Simulation summary

Calculations on BaPb2Te3 in Immm with HSE06 yield a calculated smallest direct band-gap energy E_g,dir of 1.93 eV, a calculated E_gap with SO coupling of 0.91 eV and a calculated spin-orbit-corrected direct band-gap energy of 1.01 eV.

Calculations on the scandium zirconium titanium nitride Sc2ZrTiN4 in #10 with r2SCAN yield a visible light transmittance of a 10 nm film of 79 %, a hyperbolic bandwidth of 0.00 eV and an average imaginary part of the interband relative permittivity (800–2500 nm) of 4.3.